DFT results

HfTaReZn [F$\bar{4}$3m, No. 216] was studied in PBEsol, where its cell volume V equals 264.5 Å³ and its number of atoms in the cell equals 16.

Within r2SCAN, FeRh$_2$Se$_4$ [Cm, No. 8] is found to have a cell volume (14 atoms) of 256.6 Å³.